Computed values

Task: estimate the r2SCAN+rVV10 result for rhombohedral MgPb6Ge7O21 (R-3).
Answer: V/N 14.2 Å³ per atom

Task: estimate the r2SCAN+rVV10 result for KCaF3 (R3c).
Answer: E_f -3.75 eV/atom

Q: What does DFT-PBEsol give for half-Heusler TiNiGe (F-43m)?
A: The lowest zone-center optical phonon frequency (negative if imaginary) is 245.9 cm⁻¹, the average high-frequency dielectric constant is 21.69, the directionally averaged lattice thermal conductivity κ_L at room temperature is 24.60 W/(m·K), the isotopically pure lattice thermal conductivity κ_pure at room temperature, averaged over x, y and z is 27.58 W/(m·K), the directionally averaged long-wavelength refractive index is 4.657 and the signed birefringence (n_ε − n_ω) is 0.000.

Q: What does DFT-r2SCAN give for monoclinic Ga5Au3Na (C2)?
A: The density ρ is 8.27 g cm⁻³, the cohesion energy is 3.01 eV/atom and the density of states at the Fermi energy is 0.249 per eV per atom.

Task: estimate the DFT-PBE result for TiSiC2 (P-4m2) (+1% biaxial strain in the (110) plane).
Answer: theoretical E_g (direct) 0.344 eV

Task: estimate the r2SCAN+rVV10 result for trigonal TaScBa2Se6 (P-3m1).
Answer: net magnetic moment μ 0.00 μ_B/atom

Task: estimate the r2SCAN+D4 result for monoclinic TaTe3 (P2_1/m).
Answer: theoretical energy gap 0.00 eV

Task: estimate the the study of a defect (r2SCAN, against HSE06's band edges, with one trapped carrier's self-interaction removed) result for the H(i) defect in orthorhombic Ca3SbAs (Pnma).
Answer: ΔH_f of the defect at E_F = E_VBM + E_g/2 in its most favorable growth limit 0.25 eV